Computed values

Cr1 Ga5 Rh6 (#65); r2SCAN; electrons per atom (filled shells, Cr 3d) 4.9; band centre from the Fermi level (filled shells, Cr 3d) -1.94 eV; electrons per atom (filled shells, Rh 4d) 8.4; band centre from the Fermi level (filled shells, Rh 4d) -3.04 eV; electrons per atom (filled shells, Ga 4s) 1.0; band centre from the Fermi level (filled shells, Ga 4s) -7.99 eV
BaPdSi (P21/c); r2SCAN; electrons per atom (filled shells, Ba 5p) 6.0; band centre from the Fermi level (filled shells, Ba 5p) -13.80 eV; electrons per atom (filled shells, Pd 4d) 9.4; band centre from the Fermi level (filled shells, Pd 4d) -3.60 eV; electrons per atom (filled shells, Si 3p) 3.4; band centre from the Fermi level (filled shells, Si 3p) -2.23 eV
Ag3MnCr2Se6 (C2/m); r2SCAN; electrons per atom (filled shells, Ag 4d) 9.8; band centre from the Fermi level (filled shells, Ag 4d) -3.66 eV; electrons per atom (filled shells, Mn 3d) 5.3; band centre from the Fermi level (filled shells, Mn 3d) -3.31 eV; electrons per atom (filled shells, Cr 3d) 4.7; band centre from the Fermi level (filled shells, Cr 3d) -2.20 eV
NiGeS (Pca21); r2SCAN; electrons per atom (filled shells, Ni 3d) 8.7; band centre from the valence band top (filled shells, Ni 3d) -2.26 eV; electrons per atom (filled shells, Ge 4s) 1.6; band centre from the valence band top (filled shells, Ge 4s) -8.09 eV; electrons per atom (filled shells, Ge 4p) 2.5; band centre from the valence band top (filled shells, Ge 4p) -3.63 eV
Cu1 Ga1 (#12); r2SCAN; electrons per atom (filled shells, Cu 3d) 9.7; band centre from the Fermi level (filled shells, Cu 3d) -3.69 eV; electrons per atom (filled shells, Ga 4s) 1.2; band centre from the Fermi level (filled shells, Ga 4s) -6.83 eV; electrons per atom (filled shells, Ga 4p) 2.4; band centre from the Fermi level (filled shells, Ga 4p) -4.21 eV
Hf1 Mn1 O6 Ta1 (#102); r2SCAN+U; electrons per atom (filled shells, Mn 3d) 4.9; band centre from the valence band top (filled shells, Mn 3d) -3.81 eV; electrons per atom (filled shells, Hf 5d) 1.6; band centre from the valence band top (filled shells, Hf 5d) -4.36 eV; electrons per atom (filled shells, Ta 5d) 2.3; band centre from the valence band top (filled shells, Ta 5d) -4.76 eV
Ga3 Ge2 Pt1 Sc2 Y1 (#38); r2SCAN; electrons per atom (filled shells, Ge 4p) 3.0; band centre from the Fermi level (filled shells, Ge 4p) -3.45 eV
Mn1 Rh6 Ru1 (#123); r2SCAN; electrons per atom (filled shells, Mn 3d) 5.5; band centre from the Fermi level (filled shells, Mn 3d) -2.95 eV; electrons per atom (filled shells, Ru 4d) 7.1; band centre from the Fermi level (filled shells, Ru 4d) -3.24 eV; electrons per atom (filled shells, Rh 4d) 8.2; band centre from the Fermi level (filled shells, Rh 4d) -3.09 eV
C7H14Cl2N4O2Zn (#2); r2SCAN+rVV10; electrons per atom (filled shells, N 2p) 3.8; band centre from the valence band top (filled shells, N 2p) -4.92 eV; electrons per atom (filled shells, H 1s) 0.6; band centre from the valence band top (filled shells, H 1s) -5.78 eV; electrons per atom (filled shells, Cl 3p) 5.7; band centre from the valence band top (filled shells, Cl 3p) -1.69 eV
Co1 Fe3 Pd12 (#123); r2SCAN; electrons per atom (filled shells, Fe 3d) 6.3; band centre from the Fermi level (filled shells, Fe 3d) -4.10 eV; electrons per atom (filled shells, Co 3d) 7.5; band centre from the Fermi level (filled shells, Co 3d) -2.67 eV; electrons per atom (filled shells, Pd 4d) 9.3; band centre from the Fermi level (filled shells, Pd 4d) -2.95 eV
Sr2Ni4SbAs3 (P-4m2); r2SCAN; electrons per atom (filled shells, As 4s) 1.7; band centre from the Fermi level (filled shells, As 4s) -11.51 eV; electrons per atom (filled shells, As 4p) 4.1; band centre from the Fermi level (filled shells, As 4p) -3.79 eV
Cr2 In1 Se6 Tl3 (#12); r2SCAN+rVV10; electrons per atom (filled shells, Tl 6s) 1.8; band centre from the Fermi level (filled shells, Tl 6s) -5.44 eV; electrons per atom (filled shells, Tl 6p) 1.0; electrons per atom (filled shells, In 5s) 1.0; band centre from the Fermi level (filled shells, In 5s) -6.58 eV; electrons per atom (filled shells, In 5p) 1.6